Compound & Symmetry & Theory & Result \\
\hline
ScZn$_{2}$Si & P4/mmm, No. 123 & DFT-r2SCAN & intraband plasma frequency 5.98 eV; square root of the mean-square Fermi velocity 9.23 ×10⁵ m/s; figure of merit ρ$_{0λ}$ 13.2 ×10⁻¹⁶ Ω m²; lowest plasma frequency ω$_{p}$ 5.23 eV; plasma frequency along the direction where it is highest 6.33 eV; ρλ along the most favorable axis 12.1 ×10⁻¹⁶ Ω m² \\
BaPd5Bi3 & Cmcm & DFT-r2SCAN & intraband plasma frequency 2.88 eV; square root of the mean-square Fermi velocity 4.12 ×10⁵ m/s; figure of merit ρ$_{0λ}$ 26.8 ×10⁻¹⁶ Ω m²; lowest plasma frequency ω$_{p}$ 2.38 eV; plasma frequency along the direction where it is highest 3.41 eV; ρλ along the most favorable axis 21.0 ×10⁻¹⁶ Ω m² \\
Hf$_{5}$Te$_{4}$ & I4/m, No. 87 & DFT-r2SCAN & intraband plasma frequency 2.65 eV; square root of the mean-square Fermi velocity 3.29 ×10⁵ m/s; figure of merit ρ$_{0λ}$ 24.4 ×10⁻¹⁶ Ω m²; lowest plasma frequency ω$_{p}$ 2.65 eV; plasma frequency along the direction where it is highest 2.66 eV; ρλ along the most favorable axis 23.9 ×10⁻¹⁶ Ω m² \\
NiPdAs$_{6}$ & C2/m, No. 12 & DFT-r2SCAN & intraband plasma frequency 3.39 eV; square root of the mean-square Fermi velocity 3.90 ×10⁵ m/s; figure of merit ρ$_{0λ}$ 18.2 ×10⁻¹⁶ Ω m²; lowest plasma frequency ω$_{p}$ 3.28 eV; plasma frequency along the direction where it is highest 3.48 eV; ρλ along the most favorable axis 17.4 ×10⁻¹⁶ Ω m² \\
Sc$_{6}$Ru$_{5}$Ag & Immm, No. 71 & DFT-r2SCAN & intraband plasma frequency 5.15 eV; square root of the mean-square Fermi velocity 5.78 ×10⁵ m/s; figure of merit ρ$_{0λ}$ 11.4 ×10⁻¹⁶ Ω m²; lowest plasma frequency ω$_{p}$ 5.08 eV; plasma frequency along the direction where it is highest 5.30 eV; ρλ along the most favorable axis 11.3 ×10⁻¹⁶ Ω m² \\
PdAgAu$_{6}$ & P4/mmm, No. 123 & DFT-r2SCAN & intraband plasma frequency 7.00 eV; square root of the mean-square Fermi velocity 10.7 ×10⁵ m/s; figure of merit ρ$_{0λ}$ 11.6 ×10⁻¹⁶ Ω m²; lowest plasma frequency ω$_{p}$ 6.78 eV; plasma frequency along the direction where it is highest 7.10 eV; ρλ along the most favorable axis 11.2 ×10⁻¹⁶ Ω m² \\
Co4N & Pm-3m & DFT-r2SCAN & intraband plasma frequency 3.64 eV; square root of the mean-square Fermi velocity 2.30 ×10⁵ m/s; figure of merit ρ$_{0λ}$ 10.4 ×10⁻¹⁶ Ω m²; degree of spin polarization of the current 1 % \\
sodium nitride & Pnma, No. 62 & DFT-r2SCAN & intraband plasma frequency 0.39 eV; square root of the mean-square Fermi velocity 2.06 ×10⁵ m/s; figure of merit ρ$_{0λ}$ 971 ×10⁻¹⁶ Ω m²; lowest plasma frequency ω$_{p}$ 0.37 eV; plasma frequency along the direction where it is highest 0.40 eV; ρλ along the most favorable axis 805 ×10⁻¹⁶ Ω m² \\
Hf$_{3}$NiPd$_{3}$As$_{4}$ & Pm, No. 6 & DFT-r2SCAN & intraband plasma frequency 0.84 eV; square root of the mean-square Fermi velocity 2.27 ×10⁵ m/s; figure of merit ρ$_{0λ}$ 178 ×10⁻¹⁶ Ω m²; lowest plasma frequency ω$_{p}$ 0.59 eV; plasma frequency along the direction where it is highest 0.98 eV; ρλ along the most favorable axis 118 ×10⁻¹⁶ Ω m² \\
parkerite-type Rh$_{3}$Bi$_{2}$S$_{2}$ & - & DFT-r2SCAN & intraband plasma frequency 2.48 eV; square root of the mean-square Fermi velocity 3.95 ×10⁵ m/s; figure of merit ρ$_{0λ}$ 34.4 ×10⁻¹⁶ Ω m²; lowest plasma frequency ω$_{p}$ 1.83 eV; plasma frequency along the direction where it is highest 2.96 eV; ρλ along the most favorable axis 24.7 ×10⁻¹⁶ Ω m² \\
Ti3CSe & Cmcm & DFT-r2SCAN & intraband plasma frequency 2.47 eV; square root of the mean-square Fermi velocity 2.80 ×10⁵ m/s; figure of merit ρ$_{0λ}$ 24.7 ×10⁻¹⁶ Ω m²; lowest plasma frequency ω$_{p}$ 2.01 eV; plasma frequency along the direction where it is highest 2.72 eV; ρλ along the most favorable axis 20.4 ×10⁻¹⁶ Ω m² \\
Sr2Pt12Ge7 & P-6 & DFT-r2SCAN & intraband plasma frequency 2.58 eV; square root of the mean-square Fermi velocity 3.59 ×10⁵ m/s; figure of merit ρ$_{0λ}$ 29.2 ×10⁻¹⁶ Ω m²; lowest plasma frequency ω$_{p}$ 2.39 eV; plasma frequency along the direction where it is highest 2.92 eV; ρλ along the most favorable axis 23.6 ×10⁻¹⁶ Ω m² \\
IrPt$_{3}$Sn$_{4}$ & P2/m, No. 10 & DFT-r2SCAN & intraband plasma frequency 6.56 eV; square root of the mean-square Fermi velocity 9.31 ×10⁵ m/s; figure of merit ρ$_{0λ}$ 11.1 ×10⁻¹⁶ Ω m²; lowest plasma frequency ω$_{p}$ 5.25 eV; plasma frequency along the direction where it is highest 7.35 eV; ρλ along the most favorable axis 8.83 ×10⁻¹⁶ Ω m² \\
Mg$_{2}$CuGa & P2$_{1}$/m, No. 11 & DFT-r2SCAN & intraband plasma frequency 6.27 eV; square root of the mean-square Fermi velocity 9.45 ×10⁵ m/s; figure of merit ρ$_{0λ}$ 12.5 ×10⁻¹⁶ Ω m²; lowest plasma frequency ω$_{p}$ 5.30 eV; plasma frequency along the direction where it is highest 7.28 eV; ρλ along the most favorable axis 9.52 ×10⁻¹⁶ Ω m² \\
B2 ruthenium aluminide & - & DFT-r2SCAN & intraband plasma frequency 8.03 eV; square root of the mean-square Fermi velocity 6.50 ×10⁵ m/s; figure of merit ρ$_{0λ}$ 5.57 ×10⁻¹⁶ Ω m² \\
NpSn2S4 & Cmmm & r2SCAN+rVV10 & intraband plasma frequency 0.62 eV; square root of the mean-square Fermi velocity 2.26 ×10⁵ m/s; figure of merit ρ$_{0λ}$ 465 ×10⁻¹⁶ Ω m²; lowest plasma frequency ω$_{p}$ 0.38 eV; plasma frequency along the direction where it is highest 0.83 eV; ρλ along the most favorable axis 314 ×10⁻¹⁶ Ω m² \\